Computed values

Formula  Space group  Functional  Result
Os$_2$B$_3$  Cmcm, no. 63  r2SCAN  cell volume V 188.0 Å³; number of formula units Z 4
La2NiI2  P-6m2  r2SCAN  conventional cell volume 187.8 Å³; number of formula units Z 1; volume per atom 37.56 Å³
Sr$_6$Al$_3$GaAs$_8$  P1, no. 1  PET-OMAD-S+D3(BJ) (machine-learned potential)  cell volume 453.0 Å³; number of atoms in the cell 18
NaInS2  R-3m  r2SCAN  cell volume V (hexagonal axes, Z = 3) 250.8 Å³; volume per atom 20.90 Å³
SrSiO$_3$  P2$_1$, no. 4  PBE  volume of the unit cell 151.1 Å³; number of formula units Z 2
K$_3$InBr$_4$  I4/mmm, no. 139  LDA  unit-cell volume (Z = 2) 521.4 Å³; volume per atom 32.59 Å³
Hf3Ti3Mo2WCu3  Imm2  PET-MAD-S 1.6 (machine-learned potential)  volume of the unit cell 387.0 Å³; number of atoms in the cell 24
ZrNbBi  I4/mmm, no. 139  r2SCAN+rVV10  conventional cell volume 266.5 Å³; number of formula units Z 4